Computed values

GGA-PBEsol run on LaMoSbO₆ (P312) finished: unit cell volume (9 atoms) = 128.9 Å³
r²SCAN run on BaBF5 (Pmn21) finished: unit cell volume = 189.9 Å³, number of formula units Z = 2
GGA-PBEsol run on W₄Mo (C2/m) finished: unit cell volume = 156.3 Å³, number of formula units Z = 2, volume per atom = 15.63 Å³
mBEEF run on Cu₂InAlS₄ (I4̄2m) finished: unit cell volume = 317.5 Å³, number of formula units Z = 2
PET-OMat-S (machine-learned potential) run on HfCrSb₂ (P3̄m1) finished: unit cell volume = 91.17 Å³, number of formula units Z = 1
r2SCAN+D3 run on zircon-type lutetium vanadate finished: unit cell volume = 303.6 Å³, number of atoms in the cell = 24, volume per atom = 12.65 Å³
r²SCAN run on Ni₄Zn₃Al (Im3̄m) finished: unit cell volume = 185.9 Å³, number of formula units Z = 2
r²SCAN run on ZnS (P42/mnm) finished: unit cell volume (8 atoms) = 164.6 Å³
r2SCAN+rVV10 run on zirconium triselenide (P2₁/m) finished: unit cell volume (Z = 2) = 193.0 Å³, volume per atom = 24.13 Å³
HISS run on NiZn₃ (I4/mmm) finished: unit cell volume = 102.4 Å³, number of atoms in the cell = 8
GGA-PBEsol run on ordered Hf₀.₅Ti₀.₅O₂ (P2₁2₁2) finished: unit cell volume (12 atoms) = 133.8 Å³
r2SCAN+SOC run on ZrRhPdAu (Pmmm) finished: unit cell volume = 64.98 Å³, number of atoms in the cell = 4
r2SCAN+rVV10 run on NbRhTe4 (Pmn21) finished: unit cell volume (24 atoms) = 634.3 Å³
r2SCAN+rVV10 run on Zn₂Nb₂Te₅ (P1) finished: unit cell volume (63 atoms) = 1682 Å³
r2SCAN+rVV10 run on NbFeNiGa (I4̄m2) finished: unit cell volume (Z = 2) = 104.6 Å³
CAM-B3LYP run on Rb₂InBiCl₆ (R3) finished: unit cell volume (hexagonal axes, 30 atoms) = 1113 Å³
MACE-MPA-0 (machine-learned potential) run on InSc₂Ni (P4/mmm) finished: unit cell volume (Z = 1) = 76.81 Å³, volume per atom = 19.20 Å³
r²SCAN run on Cr₂IrO₆ (P4₂/mnm) finished: unit cell volume = 178.0 Å³, number of formula units Z = 2
r2SCAN+U run on CaMnO(AsO₄) (C2/c) finished: unit cell volume = 385.0 Å³, number of atoms in the cell = 32
r²SCAN run on Ac2AgOsO8 (P-1) finished: unit cell volume (12 atoms) = 171.0 Å³
r²SCAN run on Hf3SnO8 (I-42m) finished: unit cell volume (Z = 2) = 269.2 Å³
PET-MAD-S 1.6 (machine-learned potential) run on Zn2SSe (R3m) finished: unit cell volume (hexagonal axes) = 253.6 Å³, number of atoms in the cell = 12
GGA-PBEsol run on CoNiGeSi (Pmc2₁) finished: unit cell volume (8 atoms) = 97.83 Å³, volume per atom = 12.23 Å³
rev-vdW-DF2 run on AgBiNCl (R3m) finished: unit cell volume (hexagonal axes, 12 atoms) = 234.4 Å³, volume per atom = 19.53 Å³